Q: What does r2SCAN meta-GGA give for ordered Mg₂Ge₀.₅Si₀.₅ (P4/mmm, no. 123) (600 K)?
A: The a-axis lattice thermal conductivity is 3.9 W/(m K), the lattice thermal conductivity along [010] is 3.9 W/(m K) and the LTC along the c-axis is 3.6 W/(m K).

Task: estimate the r2SCAN meta-GGA result for BaZr₂As₂O (P4/mmm, no. 123).
Answer: As-site field-gradient asymmetry parameter 0.00, absolute value of the nuclear quadrupole coupling constant of arsenic 18.0 MHz, maximum arsenic nuclear quadrupole resonance (NQR) frequency 8.99 MHz, electric field gradient V_zz at O 1.86 ×10²¹ V/m², O-site field-gradient asymmetry parameter 0.00 and absolute value of the nuclear quadrupole coupling constant of oxygen 1.15 MHz

Q: What does r2SCAN+U shifted to the HSE06 gap give for MgZnNiTi₃O₉ (P3, no. 143)?
A: The static index of refraction (electronic only) is 2.16, the ε_∞ is 4.68, the n(589 nm) is 2.23, the static electronic birefringence is 0.139, the birefringence at a wavelength of 589 nm is 0.155 and the Abbe's number is 25.

Task: estimate the r2SCAN meta-GGA result for Ca₆AuGa₅ (Cmmm, no. 65).
Answer: compression modulus 44 GPa

Q: What does HSE06 hybrid DFT give for delafossite PdCoO₂ (R-3m, no. 166) (ε_biax = -0.8% in the (10-10) plane)?
A: The electronic density of states near the Fermi level (within about 0.2 eV) is 0.075 states/eV per atom, the total energy per atom referenced to zero strain is 2.307 meV atom⁻¹ and the mean in-plane normal stress in the tension-positive convention is -4.620 GPa.

Task: estimate the rev-vdW-DF2 result for the Ga_Au defect (6-fold site) in Au₇InSn₂Sb₂ (Fmmm, no. 69) (substituted fraction x = 1/14) (remark: doubtful: it includes the strain energy of another functional's geometry).
Answer: substitution energy E_sub 0.1 eV

Task: estimate the PET-OMat-S+D3(BJ) (machine-learned potential) result for an atomically thin sheet of Pt₃SeS₅ (Cm, no. 8) (2 ML).
Answer: energy of cleavage 0.6 J/m2

Q: What does r2SCAN+rVV10 give for non-crystalline B₁₇Li₁₄.₇Al₁₄.₂O₅₄.₁ (remark: a learned potential made the glass)?
A: The density is 2.359 g/cm3, the E-modulus is 74.184 GPa, the ⟨CN_cation⟩ is 3.779, the bond length (mean) is 1.737 angstrom and the energy of formation is -2.762 eV atom⁻¹.